Simulation summary

In₂Zn (space group I4/mcm) by r2SCAN => ΔE_hull 38 meV per atom, cohesion energy 2.06 eV/atom, total DOS at the Fermi energy 0.37 per eV per atom, Sommerfeld constant without mass enhancement 2.64 mJ/(mol K²), mass density 7.39 g/cc